Within r²SCAN, the Ag-Au compound Ag₄Au₅ (I4/mmm) is found to have an interband ε2 (0.5 eV) of 110, an interband ε2 (0.75 eV) of 35, an interband ε2 (1 eV) of 13, an interband ε2 (1.25 eV) of 6.4, an interband ε2 (1.5 eV) of 3.6 and an interband ε2 (2 eV) of 1.6. Ag₆Te₂Se (C2/m) was studied in r2SCAN + SOC (remark: The undoped crystal's own electrons and holes change the coefficient by 10 μV/K or more up to 10¹⁹ per cm³ at 300 K, up to 10²⁰ at 600 K and up to 10²⁰ at 900 K, and the second set's often at heavier doping and lower temperature too. Those values, of which some even have their sign reversed, hang on the gap, and on giving electrons and holes the same relaxation time. r2SCAN usually makes a gap too narrow. HSE06 gives these bands a gap of 0.07 eV), where its undoped Seebeck coefficient (third, 300 K) equals -42 μV/K, its undoped Seebeck coefficient (third, 600 K) equals -33 μV/K and its undoped Seebeck coefficient (third, 900 K) equals -57 μV/K. Within r2SCAN+rVV10, Mg₂GeSe₄ (I4̄2m) is found to have a rms displacement along one axis at 0 K (Mg) of 0.062 Å, a rms displacement along one axis at 0 K (Ge) of 0.044 Å and a rms displacement along one axis at 0 K (Se) of 0.048 Å. Ca₄Te₂SeS (P2/m) was studied in r2SCAN+rVV10 shifted to the HSE06 gap, where its refractive index at long wavelengths equals 2.35, its electronic permittivity equals 5.51, its refractive index at 589 nm equals 2.50, its birefringence at long wavelengths equals 0.004, its birefringence at 589 nm equals 0.005 and its onset of direct absorption at 1 per μm equals 3.14 eV. the Fe-Rh-Pt compound FeRh₂Pt₈ (C2/m) was studied in r²SCAN, where its net moment equals 0.7 μB/atom. Within EAM (force field), the Mo-Pd compound Mo₈Pd (I4/mmm) is found to have a volume of 16 Å³/atom. K₃Cu₂CrCl₉ (potassium copper chromium chloride) (P3̄m1) was studied in r2SCAN+U, where its calculated band gap equals 0.0 eV. Within rigid-ion Morse (force field), ordered Ca₀.₈Sr₀.₂O (I4/m) is found to have a bulk modulus of 108 GPa. Li4NiRuO6 (C2) was studied in r2SCAN+U, where its hole mass (along b) equals 4.6 m_e, its hole mass (at 18° from the normal to the bc plane) equals 7.2 m_e and its hole mass (at 18° from c) equals 8.3 m_e. Within r2SCAN+rVV10, TlLuSe₂ (thallium lutetium selenide) (R3̄m) (300 K) is found to have a frequency below which heat is carried in 100 nm grains (50%) of 53 cm-1 and a frequency below which heat is carried in 100 nm grains (90%) of 150 cm-1. Within r2SCAN+U, Sr₄NiRe₂O₁₂ (strontium nickel rhenium oxide) (R3̄m) is found to have a magnetisation of 0.099 T. Fe2VGe (Fm-3m) (double counting: fixed, bands: pbesol, kelvin: 600) was studied in PBEsol+DMFT at 600 K with a fixed double counting, paramagnetic, where its paramagnet's gap by DMFT equals 0.0 eV, its mass enhancement by DMFT equals 1.95, its electronic heat capacity coefficient γ by DMFT, per formula unit equals 27.0 mJ/(mol K²), its paramagnet's largest lasting local moment along one axis by DMFT equals 0.62 μB and its largest instantaneous local moment along one axis by DMFT equals 1.76 μB.